Calculated properties

## AgGeSiAsP2 (space group P1)
optB86b-vdW results
calculated band gap: 0.00 eV

## RuSrNaO4 (space group I4mm)
HSE06 results
calculated band gap: 1.91 eV

## NpSc3Ba4O12 (space group Im-3m), no spin
r²SCAN results
calculated band gap: 0.00 eV

## ZnMgCaP2 (space group P3m1)
HSE06 results
calculated band gap: 1.91 eV

## Ir2RhNi (space group C2/m)
r²SCAN results
calculated band gap: 0.00 eV

## ZnRh2Hf (space group Immm)
HSE06 results
calculated band gap: 0.00 eV

## U2LaNa3Se6 (space group C2/m)
HSE06 results
calculated band gap: 0.84 eV

## Ag4MgP2 (space group P42/mnm)
HSE06 results
calculated band gap: 0.00 eV

## PtKCsSe2 (space group Imm2)
HSE06 results
calculated band gap: 2.00 eV

## K2CuP4O12 (space group Cc)
HSE06 results
calculated band gap: 4.67 eV

## ordered YSb0.25As0.75 (space group Cmmm)
HSE06 results
calculated band gap: 0.00 eV

## ScCd2CuTe4 (space group Fmm2)
HSE06 results
calculated band gap: 2.09 eV

## Pt2AgTe3 (space group P-3m1), (0001) surface, 10.3 Å film
HSE06 results
remark: doubtful
calculated band gap: 0.31 eV

## TlVF3 (space group Pm-3m)
mTASK results
calculated band gap: 2.70 eV

## TlLiO2 (space group I41/amd)
GW (G₀W₀@r2SCAN) results
calculated band gap: 1.29 eV

## Y2Sc3N5 (space group R3m)
optPBE-vdW results
calculated band gap: 2.29 eV

## Sn3Ba2O8 (space group C2/m), -0.75% biaxial strain in the (001) plane
HSE06 results
calculated band gap: 3.93 eV

## C20H12FIO2S (space group P-1)
r2SCAN+rVV10 results
calculated band gap: 2.71 eV

## Pb4SrBaO6 (space group Amm2), on the lattice of BaSrSn4O6
HSE06 results
calculated band gap: 2.01 eV

## PaSrS3 (space group Pnma)
r²SCAN results
calculated band gap: 0.56 eV

## Ag3CuIn4Te8 (space group P-4)
HSE06 results
calculated band gap: 0.99 eV

## SrCaAu2As2 (space group Pnnm)
r²SCAN results
calculated band gap: 0.00 eV

## U2ThCe3N6 (space group C2/m)
HSE06 results
calculated band gap: 0.00 eV

## Mo2W2SeTe7 (space group P3m1)
HSE06 results
calculated band gap: 0.87 eV